{"formula": "Cs6Au2O", "sg": "P21/c", "xc": "r2SCAN", "spin contribution to the total magnetic moment with SOC [μB per formula unit]": 0.66}
{"formula": "Bi5In2O12", "sg": "C2/m", "xc": "r2SCAN", "spin contribution to the total magnetic moment with SOC [μB per formula unit]": 0.98}
{"formula": "K2TaF8", "sg": "P-1", "xc": "r2SCAN", "spin contribution to the total magnetic moment with SOC [μB per formula unit]": 1.00}
{"formula": "Cs5ThSe4", "sg": "C2/m", "xc": "r2SCAN+rVV10", "spin contribution to the total magnetic moment with SOC [μB per formula unit]": 0.76}
{"formula": "Sc5Te", "sg": "P4/mmm", "xc": "r2SCAN", "spin contribution to the total magnetic moment with SOC [μB per formula unit]": 0.54}
{"formula": "Ba2BiZnO6", "sg": "Fm-3m", "xc": "r2SCAN", "spin contribution to the total magnetic moment with SOC [μB per formula unit]": 0.75}
{"formula": "Pd7CuAu4", "sg": "P-1", "xc": "r2SCAN", "spin contribution to the total magnetic moment with SOC [μB per formula unit]": 0.00}
{"formula": "Cs2Pu3S6", "sg": "C2/m", "xc": "r2SCAN+rVV10", "spin contribution to the total magnetic moment with SOC [μB per formula unit]": 13.56}
{"formula": "Rb5ThO5", "sg": "C2/m", "xc": "r2SCAN", "spin contribution to the total magnetic moment with SOC [μB per formula unit]": 0.09}
{"formula": "Rb2Zn3AcF12", "sg": "R-3m", "xc": "r2SCAN", "spin contribution to the total magnetic moment with SOC [μB per formula unit]": 1.00}
{"formula": "K5Bi2F12", "sg": "C2/m", "xc": "r2SCAN", "spin contribution to the total magnetic moment with SOC [μB per formula unit]": 0.80}
{"formula": "Ti2Pd2Au2InAl", "sg": "P-4m2", "xc": "r2SCAN", "spin contribution to the total magnetic moment with SOC [μB per formula unit]": 0.27}
{"formula": "Bi13O20", "sg": "I23", "xc": "r2SCAN", "spin contribution to the total magnetic moment with SOC [μB per formula unit]": 1.00}
{"formula": "Hf2NbFe5B2", "sg": "P4/mbm", "xc": "r2SCAN", "spin contribution to the total magnetic moment with SOC [μB per formula unit]": 1.12}
{"formula": "Th4Fe13Sn5", "sg": "P4/mbm", "xc": "r2SCAN", "spin contribution to the total magnetic moment with SOC [μB per formula unit]": 33.39}
{"formula": "Ba6RhPt2Au", "sg": "R3", "xc": "r2SCAN", "spin contribution to the total magnetic moment with SOC [μB per formula unit]": 0.46}